First-principles data

Cs2MoOBr5 (space group I4mm) | PET-OMat-S+D3(BJ) (machine-learned potential) (remark: without LO-TO splitting) | maximum zone-center phonon frequency (no LO-TO splitting): 871 cm⁻¹